Simulation summary

crystal	symmetry	theory	intrinsic Seebeck coefficient along the a axis at 300 K [μV/K]	intrinsic Seebeck coefficient along the a axis at 600 K [μV/K]	intrinsic Seebeck coefficient along the a axis at 900 K [μV/K]	Seebeck coefficient Sb of the undoped material at 300 K [μV/K]	Seebeck coefficient Sb of the undoped material at 600 K [μV/K]	Seebeck coefficient Sb of the undoped material at 900 K [μV/K]
Pt3Sc2Si2	#55	HSE06 with spin–orbit coupling	2	-12	-31	34	55	65